Computed values

stannite Cu2ZnSiTe4 [I-42m], (110) surface, ending in Cu2Te2 over ZnSiTe2 and, on the other side, ending in ZnSiTe2 over Cu2Te2
functional: r2SCAN+rVV10
average surface energy: 0.61 J m-2
directionally averaged mean tensile surface stress f: 0.7 N/m

strontium molybdenum oxide (Sr3MoO6) [P21/c], (001)-oriented surface, O termination above O and SrMo and, on the other side, O termination above 2 Sr
functional: r2SCAN
average surface energy: 0.85 J m-2
occupied surface-state energy referenced to the valence band top: 0.47 eV
directionally averaged mean tensile surface stress f: 0.5 N/m

LaYCu2Si2 [P-3m1], (0001) surface, ending in CuSi over Y and, on the other side, ending in La over CuSi
functional: r2SCAN
average surface energy: 1.65 J m-2
directionally averaged mean tensile surface stress f: 1.8 N/m

(110) A-site-ordered perovskite CaCu3O12Ru4 surface, a half-occupied layer of O termination above 2 O and O and, on the other side, a half-occupied layer of O termination above O
functional: r2SCAN
average surface energy: 1.64 J m-2
directionally averaged mean tensile surface stress f: 1.7 N/m

Ni-Pd-Al compound NiPd4Al [Cmmm], (001)-oriented surface, Pd2Al termination above NiPd2 and, on the other side, NiPd2 termination above Pd2Al
functional: r2SCAN
average surface energy: 1.74 J m-2
directionally averaged mean tensile surface stress f: 1.7 N/m

Mg-Mn-Rh-Ga compound MgMnRh4Ga2 [P4/mmm], (101)-oriented surface, MgMn termination above 2 Rh and, on the other side, 2 Rh termination above 2 Ga
functional: r2SCAN
average surface energy: 2.22 J m-2
directionally averaged mean tensile surface stress f: 2.4 N/m

V-Co-Ni compound VCo2Ni [R-3m], (0001)-oriented surface, 3 Co termination above V and, on the other side, VNi3 termination above 3 Co
functional: r2SCAN
average surface energy: 2.37 J m-2
directionally averaged mean tensile surface stress f: 1.2 N/m

Y4Sb3 [I-43d], (100) surface, ending in half a plane of Y over Sb and, on the other side, ending in half a plane of Y over 2 Sb
functional: r2SCAN+rVV10
average surface energy: 1.06 J m-2
directionally averaged mean tensile surface stress f: 0.3 N/m

copper mercury tin sulfide (Cu2HgSnS4) [I-42m], (101)-oriented surface, Hg termination above S and, on the other side, S termination above Cu
functional: r2SCAN
average surface energy: 0.55 J m-2
directionally averaged mean tensile surface stress f: 0.8 N/m

strontium zirconium oxide (SrZrO3) [Cmcm], (001)-oriented surface, Sr2O2 termination above O and, on the other side, O termination above Zr2O2
functional: r2SCAN
average surface energy: 1.21 J m-2
occupied surface-state energy referenced to the valence band top: 0.67 eV
directionally averaged mean tensile surface stress f: 1.0 N/m

(011) C4NTi5 surface [Immm], N termination above Ti and, on the other side, Ti termination above C, Ti, C, Ti, C, Ti and C
functional: r2SCAN
average surface energy: 2.80 J m-2
directionally averaged mean tensile surface stress f: 1.1 N/m

Th-Ag compound Th2Ag [I4/mcm], (110)-oriented surface, Th termination above 2 Ag and, on the other side, 2 Th termination above Th
functional: r2SCAN
average surface energy: 1.30 J m-2
directionally averaged mean tensile surface stress f: 1.0 N/m

Co7Ni [Fm-3m], (110) surface, ending in Co3Ni over 4 Co and, on the other side, ending in 4 Co over Co3Ni
functional: r2SCAN
average surface energy: 2.66 J m-2
directionally averaged mean tensile surface stress f: 1.3 N/m

ZnBe2S3 [Fdd2], (132) surface, ending in ZnBe2S3 over ZnBe2S3
functional: r2SCAN
average surface energy: 0.62 J m-2
surface LUMO depth below the bulk conduction band minimum: 0.24 eV
directionally averaged mean tensile surface stress f: 0.4 N/m

barium strontium titanium oxide (Ba3SrTi4O12) [I4mm], (110)-oriented surface, a half-occupied layer of O termination above Ba2Ti2O2 and, on the other side, a half-occupied layer of O termination above BaSrTi2O2
functional: r2SCAN
average surface energy: 1.25 J m-2
directionally averaged mean tensile surface stress f: 0.2 N/m

lanthanum nickel carbide (LaNiC2) [Amm2], (111)-oriented surface, C termination above C and La and, on the other side, Ni termination above La
functional: r2SCAN
average surface energy: 1.16 J m-2
directionally averaged mean tensile surface stress f: 0.2 N/m

Tm-Au-In compound TmAuIn [P-62m], (0001)-oriented surface, Au2In3 termination above Tm3Au and, on the other side, Tm3Au termination above Au2In3
functional: r2SCAN
average surface energy: 1.31 J m-2
directionally averaged mean tensile surface stress f: 1.3 N/m

PtIn2 [Fm-3m], (100) surface, ending in Pt over 2 In and, on the other side, ending in 2 In over Pt
functional: r2SCAN
average surface energy: 1.26 J m-2
directionally averaged mean tensile surface stress f: 0.0 N/m

Sc5Hf3N8 [R-3m], (01-12) surface, ending in Sc3HfN4 over Sc2Hf2N4 and, on the other side, ending in Sc2Hf2N4 over Sc3HfN4
functional: r2SCAN
average surface energy: 1.56 J m-2
directionally averaged mean tensile surface stress f: 3.3 N/m

Lu-Ni-Cd compound LuNi4Cd [F-43m], (111)-oriented surface, Cd termination above Ni and, on the other side, 3 Ni termination above Lu
functional: r2SCAN
average surface energy: 1.94 J m-2
directionally averaged mean tensile surface stress f: 1.3 N/m

(001) CuInSiTe4 surface [I-4], a half-occupied layer of Si termination above 2 Te
functional: r2SCAN+rVV10
average surface energy: 0.55 J m-2
surface LUMO depth below the bulk conduction band minimum: 0.20 eV
directionally averaged mean tensile surface stress f: 0.9 N/m

CaMnIrGe2 [I-4m2], (001) surface, ending in half a plane of Ca over Ge
functional: r2SCAN
average surface energy: 1.17 J m-2
directionally averaged mean tensile surface stress f: 0.7 N/m

magnesium zinc selenide (MgZnSe2) [P3m1], (10-10)-oriented surface, MgSe termination above ZnSe and, on the other side, ZnSe termination above MgSe
functional: r2SCAN+rVV10
average surface energy: 0.52 J m-2
occupied surface-state energy referenced to the valence band top: 0.11 eV
directionally averaged mean tensile surface stress f: 0.3 N/m

Ca5Ag2Ga [I4/mcm], (110) surface, ending in 2 Ca over Ca2Ga2 and, on the other side, ending in Ag over Ca4Ag2
functional: r2SCAN
average surface energy: 0.73 J m-2
directionally averaged mean tensile surface stress f: 0.3 N/m

(100) N10Si7Sr surface [Pc], a half-occupied layer of Sr termination above N
functional: r2SCAN
average surface energy: 1.63 J m-2
occupied surface-state energy referenced to the valence band top: 0.26 eV
surface LUMO depth below the bulk conduction band minimum: 0.94 eV
directionally averaged mean tensile surface stress f: -1.2 N/m

La-Co-Ru-Rh compound La8CoRuRh2 [P2/m], (010)-oriented surface, La2Co termination above La2Rh and, on the other side, La2Rh termination above La2Ru
functional: r2SCAN
average surface energy: 0.94 J m-2
directionally averaged mean tensile surface stress f: 0.9 N/m

strontium calcium iridium oxide (SrCa3IrO6) [C2], (010)-oriented surface, 2 Sr termination above 2 O and, on the other side, Ca2O2 termination above Ca
functional: r2SCAN
average surface energy: 0.92 J m-2
directionally averaged mean tensile surface stress f: -0.2 N/m

Tb-Cu-Al compound TbCu4Al8 [I4/mmm], (101)-oriented surface, Al termination above Cu2Al2 and, on the other side, Al termination above TbCu2Al2
functional: r2SCAN
average surface energy: 1.25 J m-2
directionally averaged mean tensile surface stress f: 1.8 N/m

scandium iridium boride (ScIr3B2) [P6/mmm], (10-10)-oriented surface, a half-occupied layer of B termination above 2 Ir and, on the other side, a half-occupied layer of B termination above ScIr
functional: r2SCAN
average surface energy: 2.06 J m-2
directionally averaged mean tensile surface stress f: 2.6 N/m

neodymium nickel oxide (Nd4Ni3O8) [I4/mmm], (001)-oriented surface, a half-occupied layer of NiO2 termination above Nd
functional: r2SCAN+U
average surface energy: 1.36 J m-2
surface LUMO depth below the bulk conduction band minimum: 0.19 eV
directionally averaged mean tensile surface stress f: 0.3 N/m

lanthanum manganese vanadium oxide (La2MnVO6) [P21/c], (001)-oriented surface, 2 O termination above MnV and, on the other side, La2O2 termination above 2 O
functional: r2SCAN+U
average surface energy: 1.29 J m-2
occupied surface-state energy referenced to the valence band top: 0.17 eV
directionally averaged mean tensile surface stress f: 0.8 N/m

Sr-Mg-Pd-Sn compound SrMgPdSn2 [P4/nmm], (001)-oriented surface, a half-occupied layer of Sr termination above Pd and, on the other side, a half-occupied layer of Sr termination above Sn
functional: r2SCAN
average surface energy: 0.98 J m-2
directionally averaged mean tensile surface stress f: 0.3 N/m